A randomly substituted solid solution of La₀.₇₅Y₀.₂₅NbO₄ (C2/c) was studied in HSE06, where its energy of the lowest conduction band near the k-point (0.11, 0.01, 0.38) above the valence-band top equals 5.38 eV, its energy of the lowest conduction band near the k-point (0.01, 0, 0.31) above the valence-band top equals 5.47 eV and its energy of the lowest conduction band near the k-point (0.8, 0, −0.34) above the valence-band top equals 5.56 eV. A random alloy of Y0.238La0.762OF (P4/nmm) was studied in HSE06, where its energy of the lowest conduction band near the k-point (0.37, 0.37, 0) above the valence-band top equals 6.43 eV, its energy of the lowest conduction band near the k-point (0.35, 0.35, 0.5) above the valence-band top equals 6.45 eV, its energy of the lowest conduction band near the k-point (0.43, 0.43, 0.5) above the valence-band top equals 6.48 eV, its bandgap to the zone-center conduction band edge equals 6.56 eV, its energy of the lowest conduction band near the k-point (0, 0, 0.17) above the valence-band top equals 6.60 eV and its energy of the lowest conduction band near the k-point (0.42, 0, 0) above the valence-band top equals 6.66 eV.